Computed values

Within HSE, a disordered solid solution of B₀.₉₆₇Ir₀.₀₃₃As (F4̄3m, No. 216) is found to have a theoretical band gap of 0.84 eV.